{"formula": "Y4Ru3Ag", "sg": "P4/mmm", "xc": "r²SCAN", "Y 4d partial density of states at the Fermi level per eV per Y atom": 0.34, "Ru 4d partial density of states at the Fermi level per eV per Ru atom": 0.35, "Ag 4d partial density of states at the Fermi level per eV per Ag atom": 0.034}
{"formula": "Rh3Sc4Ge", "sg": "Pmmm, #47", "xc": "r²SCAN", "Sc 3d partial density of states at the Fermi level per eV per Sc atom": 0.29, "Rh 4d partial density of states at the Fermi level per eV per Rh atom": 0.37, "Ge 4s partial density of states at the Fermi level per eV per Ge atom": 0.058, "Ge 4p partial density of states at the Fermi level per eV per Ge atom": 0.27}